DFT results

delafossite copper(I) gallium oxide, substitutional niobium on the gallium site (NbGa), doped with 25% niobium / HSE / total magnetic moment per cell 2 Bohr magnetons
Mo3VSe3Te5 [P3m1, no. 156], substitutional chromium on the molybdenum site (Cr_Mo) (site 2 of 3), 1 out of 9 / HSE (remark: doubtful) / total magnetic moment per cell 3.3 Bohr magnetons / maximum local spin moment 2.941 Bohr magnetons
lithium iridium oxide Li3IrO4 [P-1, no. 2], neutral iridium on the lithium site (IrLi) (site 2 of 2), supercell of 32 atoms / AM05 / total magnetic moment per cell 0.011 Bohr magnetons / maximum local spin moment 0.003 Bohr magnetons
nickel cadmium fluoride NiCdF6 [R-3, no. 148], substitutional silver on the cadmium site (AgCd), 1 out of 4 / WC / total magnetic moment per cell 1 Bohr magnetons / maximum local spin moment 0.520 Bohr magnetons
barium uranium manganese oxide Ba2UMnO6 [Fm-3m, no. 225], neutral missing manganese atom (VMn), supercell of 40 atoms / GGA-PBEsol / total magnetic moment per cell 13 Bohr magnetons / maximum local spin moment 3.079 Bohr magnetons
Rb4Zn2PbSn intermetallic [Amm2, no. 38], neutral missing tin atom (VSn), supercell of 32 atoms / GGA-PBEsol (remark: doubtful) / total magnetic moment per cell 0.450 Bohr magnetons / maximum local spin moment 0.016 Bohr magnetons
Ga2SeTe2 [Cc], P substituting for Se, 1 in 6 / r2SCAN+D3(BJ)-ATM / total magnetic moment per cell 1 Bohr magnetons / maximum local spin moment 0.446 Bohr magnetons
beryllium diphosphide (BeP2) [C2/c, no. 15], substitutional magnesium on the phosphorus site (MgP) (site 2 of 5), 1 out of 32 / GGA-PBEsol (remark: doubtful) / total magnetic moment per cell 0.333 Bohr magnetons / maximum local spin moment 0.020 Bohr magnetons
Li2O [Pnma], Si substituting for Li (4-fold site), 1 in 32 / GGA-PBEsol / total magnetic moment per cell 1 Bohr magnetons / maximum local spin moment 0.092 Bohr magnetons
stannite Cu2HgSnSe4 [I-42m, #121], Re substituting for Sn, 1 in 4 / GGA-PBEsol (remark: doubtful: the moment doesn't fit the electron count, so bands are partly filled on this k-mesh) / total magnetic moment per cell 1.37 Bohr magnetons / maximum local spin moment 0.661 Bohr magnetons
strontium ruthenium osmium oxide SrRuOsO6 [P312, no. 149], substitutional nitrogen on the oxygen site (NO), doped with 5.56% nitrogen / OFR2 (remark: doubtful) / total magnetic moment per cell 1 Bohr magnetons / maximum local spin moment 1.337 Bohr magnetons
barium strontium niobium oxide Ba3SrNb2O9 [P-3m1, no. 164], substitutional rhenium on the niobium site (ReNb), doped with 16.7% rhenium / GGA-PBEsol / total magnetic moment per cell 2 Bohr magnetons
LaCO [C2/m, no. 12], substitutional gadolinium on the lanthanum site (GdLa), 1 out of 8 / LDA+U+SOC / total magnetic moment per cell 6.948 Bohr magnetons / maximum local spin moment 6.818 Bohr magnetons / max. abs. orbital moment on a single atom 0.013 Bohr magnetons
Ba4P2S [I41/amd, no. 141], neutral fluorine interstitial defect (F_i), supercell of 28 atoms / DD-r2SCANH / total magnetic moment per cell 1 Bohr magnetons